Computed values

| Compound | Symmetry | Method | Remark | Result |
|---|---|---|---|---|
| orthorhombic HfVIr | Cmcm, no. 63 | r2SCAN | the magnetic order is undecided | largest atomic moment 0.46 μB; magnetisation 0.00 T; size of the spin polarisation at Fermi level 0.00 %; lead of parallel spins over the best other order -4 meV per magnetic atom |
| tetragonal Zr5Al2Sb | I4/mcm, no. 140 | r2SCAN | - | field gradient Vzz (Al) -1.29 ×10²¹ V/m²; field gradient's asymmetry (Al) 0.55; quadrupole coupling size (Al) 4.58 MHz; highest NQR line (Al) 1.30 MHz; field gradient Vzz (Sb) 2.12 ×10²¹ V/m²; field gradient's asymmetry (Sb) 0.00 |